DFT (PBEsol) run on Ga4Zn2YCa (Amm2, no. 38) finished: lowest q = 0 optical phonon frequency ν_opt (minus sign if imaginary) = 80.55 1/cm
DFT (r2SCAN) run on Ni5Nb (F-43m, no. 216), P = 6 GPa finished: lowest q = 0 optical phonon frequency ν_opt (minus sign if imaginary) = 105.6 1/cm
DFT-LDA run on GeSe (germanium selenide) (P3m1, no. 156), in the GeS lattice finished: lowest q = 0 optical phonon frequency ν_opt (minus sign if imaginary) = 190.1 1/cm
DFT (r2SCAN) run on ordered Ba0.5Ca0.5 (Cmmm, no. 65), in the BaSr lattice finished: lowest q = 0 optical phonon frequency ν_opt (minus sign if imaginary) = 37.96 1/cm
DFT (r2SCAN) run on InNi2Zn (P4/mmm, no. 123) finished: lowest q = 0 optical phonon frequency ν_opt (minus sign if imaginary) = 117.4 1/cm
MACE-MPA-0 (machine-learned potential) run on TiNbWAg (Pmmm) finished: lowest q = 0 optical phonon frequency ν_opt (minus sign if imaginary) = 90.84 1/cm
MACE-MPA-0 (machine-learned potential) run on Cu2ScLaO2Te2 (P4mm, no. 99) finished: lowest q = 0 optical phonon frequency ν_opt (minus sign if imaginary) = 30.75 1/cm
PET-OMat-S (machine-learned potential) run on GaPt2CaGe (I4mm, no. 107) finished: lowest q = 0 optical phonon frequency ν_opt (minus sign if imaginary) = 72.04 1/cm
PET-OMAD-S (machine-learned potential) run on ScLaSi (I4/mmm, no. 139) finished: lowest q = 0 optical phonon frequency ν_opt (minus sign if imaginary) = 91.70 1/cm
rVV10 run on GaInSe2I2 (Cm, no. 8), -0.75% (010) biaxial strain finished: lowest q = 0 optical phonon frequency ν_opt (minus sign if imaginary) = 29.85 1/cm
DFT (r2SCAN) run on SrGeTa2O8 (C2/m, no. 12), in the SrGeV2O8 lattice finished: lowest q = 0 optical phonon frequency ν_opt (minus sign if imaginary) = 27.65 1/cm, average electronic part of the relative permittivity = 3.418, polarization-averaged long-wavelength refractive index = 1.849
DFT (PBEsol) run on LiCsTe (P4/nmm, no. 129) finished: lowest q = 0 optical phonon frequency ν_opt (minus sign if imaginary) = 48.50 1/cm, κ_l,avg (300 K) = 1.158 W/m·K, κ_L (⊥ c, 300 K) = 1.417 W/m·K, c-axis lattice thermal conductivity at 300 K = 0.641 W/m·K, direction-averaged lattice contribution to the thermal conductivity at 300 K with every element isotopically pure = 1.173 W/m·K, average electronic part of the relative permittivity = 4.861
PET-OMat-S (machine-learned potential) run on Li2KP (R3m, no. 160) finished: lowest q = 0 optical phonon frequency ν_opt (minus sign if imaginary) = 60.91 1/cm
DFT (PBEsol) run on Cu2Al (I4/mmm), on the lattice of Au2Al finished: lowest q = 0 optical phonon frequency ν_opt (minus sign if imaginary) = 80.13 1/cm
hybrid DFT (HSE06) run on Au2Al (P21/m) finished: lowest q = 0 optical phonon frequency ν_opt (minus sign if imaginary) = 44.98 1/cm
DFT (PBEsol) run on Y2B2O4SeS (Cm, no. 8) finished: lowest q = 0 optical phonon frequency ν_opt (minus sign if imaginary) = 72.56 1/cm, average electronic part of the relative permittivity = 4.149, polarization-averaged long-wavelength refractive index = 2.037